With HSE06, we obtain for Ba2Rh in P-3m1 a unit cell volume of 133.4 Å³ and a number of formula units Z of 1. Calculations on tetragonal InGa4P2As3 in I-4m2 with PBEsol yield a unit cell volume of 453.0 Å³ and a number of formula units Z of 2. With LDA, we obtain for orthorhombic TiNbO4 in Cmmm a unit cell volume (Z = 2) of 129.1 Å³. Calculations on tetragonal LaInO in P4/nmm with r2SCAN yield a unit cell volume (6 atoms) of 143.4 Å³. Calculations on monoclinic Fe3Pt5Co2 in P2/m with r2SCAN yield a unit cell volume of 137.4 Å³ and a number of formula units Z of 1. With PBEsol, we obtain for tetragonal RbH8InN4 in P4/n a unit cell volume (28 atoms) of 312.3 Å³. With r2SCAN, we obtain for orthorhombic LaRu2PN in Cmcm a unit cell volume of 304.0 Å³ and a number of atoms in the cell of 20. Calculations on triclinic Y2Sc4AsS5 in P1 with HISS yield a unit cell volume (12 atoms) of 229.2 Å³. Calculations on rhombohedral ScInN2 in R-3m with MACE-MPA-0 (machine-learned potential) yield a unit cell volume (hexagonal axes) of 146.1 Å³ and a number of formula units Z of 3. Calculations on monoclinic Cu2ZnSiTe2Se2 in C2 with HSE06 yield a unit cell volume of 385.6 Å³ and a number of atoms in the cell of 16. Calculations on tetragonal LiSr2AgO4 in P4/mmm with PBEsol yield a unit cell volume (Z = 1) of 109.2 Å³. With PET-OMat-S (machine-learned potential), we obtain for trigonal Fe3Al2Pb in P-3m1 a unit cell volume (6 atoms) of 81.41 Å³. With r²SCAN+U, we obtain for triclinic Fe7Ti5O18 in P1 a unit cell volume (30 atoms) of 315.9 Å³ and a volume per atom of 10.53 Å³. With r²SCAN+D3(BJ), we obtain for CdI2-type HfTe2 a unit cell volume of 92.45 Å³ and a number of formula units Z of 1. Calculations on monoclinic ScInGe2O7 in C2 with LDA yield a unit cell volume of 270.2 Å³, a number of formula units Z of 2 and a volume per atom of 12.28 Å³. Calculations on tetragonal Mg4MnTe5 in I-4 with r²SCAN+rVV10 yield a unit cell volume of 659.2 Å³ and a number of atoms in the cell of 20.